Simulation summary

Q: What does PBEsol give for half-Heusler MgPtSb [F-43m]?
A: The lowest optical phonon at the zone centre (negative if imaginary) is 136.6 cm⁻¹, the mean linear thermal expansion coefficient at 300 K is 11.37 10⁻⁶/K, the mean Grüneisen parameter at 300 K is 1.818, the heat capacity at constant pressure at 300 K is 73.05 J/(mol K) and the entropy at 298.15 K is 108.96 J/(mol K).

Task: estimate the PET-OMAD-S (machine-learned potential) result for LuCuS2 [P3m1].
Answer: entropy at 298.15 K 137.76 J/(mol K)

Q: What does PET-OMAD-S (machine-learned potential) give for antifluorite Na2S [Fm-3m]?
A: The mean linear thermal expansion coefficient at 300 K is 32.15 10⁻⁶/K, the mean Grüneisen parameter at 300 K is 1.609, the heat capacity at constant pressure at 300 K is 73.98 J/(mol K) and the entropy at 298.15 K is 97.59 J/(mol K).
In the lab, it shows a heat capacity of 79.45 J/(mol K) (298 K) and a standard entropy of 97.1 J/(mol K) (298 K).

Task: estimate the r2SCAN, harmonic, at constant volume result for Sr2AlNbO6 [Fm-3m].
Answer: harmonic heat capacity at 298 K by r2SCAN 192 J/(mol K)